Simulation summary

1. PtSbS [Pca2₁]: r²SCAN volume of the unit cell 250.8 Å³, number of atoms in the cell 12
2. Zr₂WSi₂ [P4/mbm]: HSE12s unit cell volume 168.3 Å³, number of atoms in the cell 10, volume per atom 16.83 Å³
3. GaAl₅Sb₆ [Pm]: GGA-PBEsol unit cell volume 350.6 Å³, number of atoms in the cell 12, volume per atom 29.22 Å³
4. strontium titanate (SrTiO₃) [P4mm]: MACE-MPA-0 (machine-learned potential) volume of the conventional unit cell 61.73 Å³, number of atoms in the cell 5
5. cobalt sulfarsenide (CoAsS) [Pmn2₁]: GGA-PBEsol volume of the unit cell (6 atoms) 85.63 Å³, volume per atom 14.27 Å³
6. Zr₂Cr₄Ga₃C₃ [C2/c]: r²SCAN volume of the conventional unit cell 608.6 Å³, number of formula units Z 4, volume per atom 12.68 Å³
7. Sr₂ZrTiO₆ [Pmm2]: MACE-MPA-0 (machine-learned potential) unit cell volume 138.0 Å³, number of atoms in the cell 10
8. BaPt₃Cu₂ [P6/mmm]: r²SCAN unit cell volume 108.2 Å³, number of atoms in the cell 6
9. GeIn₄STe₆ [P3̄m1]: rev-vdW-DF2 volume of the unit cell 354.5 Å³, number of formula units Z 1, volume per atom 29.54 Å³
10. CaRh₃SnGe [P6̄m2]: r2SCAN+D3(BJ)+SOC unit cell volume 109.1 Å³, number of atoms in the cell 6
11. In₃ScO₆ [R3]: GGA-PBE cell volume V (hexagonal axes, Z = 3) 388.7 Å³, volume per atom 12.96 Å³
12. Zr₂TaB₆ [P6/mmm]: r²SCAN unit cell volume 88.65 Å³, number of atoms in the cell 9